Simulation summary

Compound & Symmetry & Case & Theory & Result & measured \\
\hline
RuZn$_4$Cd$_2$ & I4/mmm & - & r²SCAN & density of states within about 0.2 eV of the Fermi level 0.394 states/eV per atom; shear modulus (Hill average) 46.52 GPa; Young's modulus (Hill average) 121.6 GPa; elastic constant C11 189.7 GPa; elastic constant C12 40.76 GPa; elastic constant C13 85.25 GPa & - \\
ordered V$_2$Ge$_{0.5}$Si$_{0.5}$N & P$\bar{6}$m2 & - & WC & density of states within about 0.2 eV of the Fermi level 0.845 states/eV per atom & - \\
Y$_4$AsBiSb$_2$ & Cmmm & -1.2% biaxial strain in the (001) plane & OFR2 & density of states within about 0.2 eV of the Fermi level 0.134 states/eV per atom; energy relative to the unstrained cell 3.894 meV/atom; mean in-plane stress, positive in tension -1.716 GPa & - \\
VPd$_2$Au & P4/mmm & - & PBEsol & density of states within about 0.2 eV of the Fermi level 0.844 states/eV per atom; mean Fermi velocity 4.260 10⁵ m/s & - \\
Mn$_3$Si & Pm$\bar{3}$n & at 8 GPa & PBEsol+SOC & density of states within about 0.2 eV of the Fermi level 1.389 states/eV per atom; largest spin moment on one atom 0.486 μB; largest orbital moment on one atom, in size 0.008 μB & Mn3Si (DO3, Fm-3m) at ambient pressure: ordered moment = 0.19 μB (for Mn, A,C site) \\
Ag$_2$AuSn$_2$ & P3m1 & - & SOGGA & density of states within about 0.2 eV of the Fermi level 0.374 states/eV per atom & - \\
BaAgGa$_3$ & I4mm & +2.4% biaxial strain in the (001) plane, other dimensions held & r²SCAN & density of states within about 0.2 eV of the Fermi level 0.417 states/eV per atom; energy relative to the unstrained cell 9.256 meV/atom; mean in-plane stress, positive in tension 2.526 GPa & - \\
LaHfNi$_2$ & Amm2 & - & PBEsol & density of states within about 0.2 eV of the Fermi level 0.760 states/eV per atom; mean Fermi velocity 3.479 10⁵ m/s; shear modulus (Hill average) 29.66 GPa; Young's modulus (Hill average) 80.23 GPa; Drude plasma energy (mean over directions) 4.057 eV; resistivity times mean free path, ρλ (mean over directions) 12.70 10⁻¹⁶ Ω m² & - \\
SnSiTe$_3$ & P$\bar{3}$1m & +0.75% biaxial strain in the (0001) plane & HSE06 & density of states within about 0.2 eV of the Fermi level 0.331 states/eV per atom & - \\
SrMgGa$_4$ & P$\bar{6}$m2 & - & r²SCAN & density of states within about 0.2 eV of the Fermi level 0.249 states/eV per atom & - \\
VIn$_4$ & Im$\bar{3}$m & - & r²SCAN & density of states within about 0.2 eV of the Fermi level 0.396 states/eV per atom; spin polarisation near the Fermi level -81.40 %; shear modulus (Hill average) 37.75 GPa; Young's modulus (Hill average) 94.14 GPa; elastic constant C11 107.1 GPa; elastic constant C12 39.47 GPa & - \\
Sc$_4$CS$_3$ & I4/mmm & - & LDA & density of states within about 0.2 eV of the Fermi level 0.376 states/eV per atom & - \\
KCuH3 & P63/mmc & - & MGGAC & density of states within about 0.2 eV of the Fermi level 0.194 states/eV per atom & - \\
NiSb$_2$ & Fm$\bar{3}$m & - & HSE06 & density of states within about 0.2 eV of the Fermi level 0.221 states/eV per atom; mean Fermi velocity 6.735 10⁵ m/s & - \\
V$_2$AgCu & P4mm & - & rev-vdW-DF2 & density of states within about 0.2 eV of the Fermi level 1.023 states/eV per atom; mean Fermi velocity 2.827 10⁵ m/s & - \\
VMnGa & I4mm & -0.75% uniaxial strain along [001] & r²SCAN & density of states within about 0.2 eV of the Fermi level 0.963 states/eV per atom; mean Fermi velocity 2.382 10⁵ m/s; energy relative to the unstrained cell 0.438 meV/atom; uniaxial stress, positive in tension -1.470 GPa & - \\